[DFT (r2SCAN)] hexagonal pentatantalum trisilicide: unit cell volume (16 atoms) = 254.6 Å³
[r²SCAN+D3(BJ)] As3Se4 in C2/m: unit cell volume = 329.4 Å³, number of formula units Z = 2
[PET-OMat-S (machine-learned potential)] dicobalt boride (Co2B) in I4/mcm: unit cell volume = 103.9 Å³, number of formula units Z = 4
[hybrid DFT (HSE06)] V3Pd2 in I4/mmm: unit cell volume = 137.6 Å³, number of atoms in the cell = 10